DFT results

r2SCAN+rVV10 predicts that Ca$_{2}$P in Fm$\bar{3}$m, No. 225 (remark: metallic, and in good metals electrons carry most of the heat) has a K/μ of 1.60, a v$_{l}$ of 6.21 km s⁻¹, a transverse acoustic velocity of 3.63 km s⁻¹, a mean sound velocity v$_{m}$ of 4.03 km s⁻¹, a Θ$_{D}$ of 404 K and a theoretical minimum κ$_{L}$ of 0.85 W m⁻¹ K⁻¹.
r2SCAN gives Ca3CrN3 in P63/m (remark: metallic, and in good metals electrons carry most of the heat) a K/μ of 1.67, a v$_{l}$ of 6.63 km s⁻¹, a transverse acoustic velocity of 3.83 km s⁻¹, a mean sound velocity v$_{m}$ of 4.25 km s⁻¹, a Θ$_{D}$ of 499 K and a theoretical minimum κ$_{L}$ of 1.2 W m⁻¹ K⁻¹.
r2SCAN predicts that ZnNi$_{5}$Fe$_{2}$ in I4/mmm, No. 139 (remark: metallic, and in good metals electrons carry most of the heat) has a K/μ of 2.35, a v$_{l}$ of 5.80 km s⁻¹, a transverse acoustic velocity of 3.02 km s⁻¹, a mean sound velocity v$_{m}$ of 3.38 km s⁻¹, a Θ$_{D}$ of 452 K and a theoretical minimum κ$_{L}$ of 1.3 W m⁻¹ K⁻¹.
r2SCAN predicts that ZrCuZn3 in P21/m (remark: metallic, and in good metals electrons carry most of the heat) has a K/μ of 2.98, a v$_{l}$ of 4.64 km s⁻¹, a transverse acoustic velocity of 2.24 km s⁻¹, a mean sound velocity v$_{m}$ of 2.51 km s⁻¹, a Θ$_{D}$ of 302 K and a theoretical minimum κ$_{L}$ of 0.83 W m⁻¹ K⁻¹.
r2SCAN+U predicts that Co$_{3}$BaO$_{6}$ in C2/m, No. 12 has a K/μ of 2.12, a v$_{l}$ of 6.03 km s⁻¹, a transverse acoustic velocity of 3.25 km s⁻¹, a mean sound velocity v$_{m}$ of 3.62 km s⁻¹, a Θ$_{D}$ of 462 K and a theoretical minimum κ$_{L}$ of 1.3 W m⁻¹ K⁻¹.
r2SCAN gives IrMnSi in P$\bar{6}$2m, No. 189 (remark: metallic, and in good metals electrons carry most of the heat) a K/μ of 2.10, a v$_{l}$ of 5.50 km s⁻¹, a transverse acoustic velocity of 2.97 km s⁻¹, a mean sound velocity v$_{m}$ of 3.31 km s⁻¹, a Θ$_{D}$ of 409 K and a theoretical minimum κ$_{L}$ of 1.1 W m⁻¹ K⁻¹.
r2SCAN gives Al$_{2}$Au$_{4}$Ti$_{3}$ in P$\bar{3}$m1, No. 164 (remark: metallic, and in good metals electrons carry most of the heat) a K/μ of 4.70, a v$_{l}$ of 4.12 km s⁻¹, a transverse acoustic velocity of 1.68 km s⁻¹, a mean sound velocity v$_{m}$ of 1.90 km s⁻¹, a Θ$_{D}$ of 221 K and a theoretical minimum κ$_{L}$ of 0.64 W m⁻¹ K⁻¹.
r2SCAN predicts that zirconium vanadate in Pa$\bar{3}$, No. 205 has a K/μ of 2.39, a v$_{l}$ of 6.46 km s⁻¹, a transverse acoustic velocity of 3.34 km s⁻¹, a mean sound velocity v$_{m}$ of 3.74 km s⁻¹, a Θ$_{D}$ of 428 K and a theoretical minimum κ$_{L}$ of 1.1 W m⁻¹ K⁻¹.